Simulation summary

Calculations on Zr5Si2Bi (I4/mcm) with r2SCAN meta-GGA yield a transport spin polarisation Pt (negative for minority spin) of 0.00 %, a lowest plasma frequency ωp along any direction of 2.30 eV, a largest principal plasma frequency of 2.64 eV, a product of bulk resistivity and electron mean free path of 22.0 10⁻¹⁶ Ω m², a best-axis ρλ product of 17.4 10⁻¹⁶ Ω m² and a resistivity scaling figure of merit ρ0 × λ (worst axis) of 25.4 10⁻¹⁶ Ω m². With r2SCAN meta-GGA, we obtain for Al4Ge (No. 166) a transport spin polarisation Pt (negative for minority spin) of 0.00 %, a lowest plasma frequency ωp along any direction of 10.78 eV, a largest principal plasma frequency of 10.87 eV, a product of bulk resistivity and electron mean free path of 6.4 10⁻¹⁶ Ω m², a best-axis ρλ product of 6.3 10⁻¹⁶ Ω m² and a resistivity scaling figure of merit ρ0 × λ (worst axis) of 6.5 10⁻¹⁶ Ω m². Calculations on Ag3Al (No. 225) with r2SCAN meta-GGA yield a transport spin polarisation Pt (negative for minority spin) of 0.00 %, a lowest plasma frequency ωp along any direction of 8.92 eV, a largest principal plasma frequency of 8.92 eV, a product of bulk resistivity and electron mean free path of 8.8 10⁻¹⁶ Ω m², a best-axis ρλ product of 8.8 10⁻¹⁶ Ω m² and a resistivity scaling figure of merit ρ0 × λ (worst axis) of 8.8 10⁻¹⁶ Ω m².